First-principles data

[r2SCAN+U] MgMn₆SiO₁₂ in I4₁/acd, #142: net moment = 1.20 μB/atom
[r2SCAN+U+rVV10] CsMn₂SnBr₈ in P-3, #147: net moment = 0.75 μB/atom
[r2SCAN+rVV10] Tl₃NbS₄ in I-43m, #217: net moment = 0.00 μB/atom
[r2SCAN] Ba₆Sr₃Zn in P2₁/m, #11: net moment = 0.00 μB/atom
[r2SCAN+U] NaCrPuO6 in C2/c: net moment = 0.33 μB/atom
[r2SCAN] Ta4FeB in P4/mcc: net moment = 0.00 μB/atom
[r2SCAN] Ga₇AlBi₈ in F-43m, #216: net moment = 0.00 μB/atom
[r2SCAN+rVV10] Ac₅AgS₄ in P4/mmm, #123: net moment = 0.00 μB/atom
[PBEsol] TiCo₂Ni in I-4m2, #119: net moment = 0.51 μB/atom
[r2SCAN] Nb₂Ni₉Pd in P4/mmm, #123: net moment = 0.00 μB/atom
[PBEsol] dicobalt boride in I4/mcm, #140: net moment = 0.60 μB/atom; vs observed: saturation moment per atom 0.507 μB (printed per 3d atom)
[r2SCAN+rVV10] Sc3Mg2Tc in P-3m1: net moment = 0.00 μB/atom